- Dy2O2Te (101)/Si (111) heterojunction: r²SCAN+rVV10 with HSE06 band edges (remark: 4f levels left out) conduction-band offset (Dy2O2Te minus Si) 0.47 eV
- GaP (100)/AlInAs2 (001) [zincblende (100)] heterojunction: r²SCAN+rVV10 with HSE06 band edges conduction-band offset (GaP minus AlInAs2) 0.79 eV
- P-3m1 SrMg2Bi2(0001) on I-42d MgGeAs2(110): r²SCAN+rVV10 with HSE06 band edges conduction-band offset (SrMg2Bi2 minus MgGeAs2) -0.21 eV
- OsSi (100)/HgCdTe2 (001) [zincblende (100)] heterojunction: r²SCAN+rVV10 with HSE06 band edges conduction-band offset (OsSi minus HgCdTe2) 0.71 eV
- C2/m As2Te3(001) on R-3m GeSb2Te4(0001): r²SCAN+rVV10 with HSE06 band edges conduction-band offset (As2Te3 minus GeSb2Te4) 0.364 eV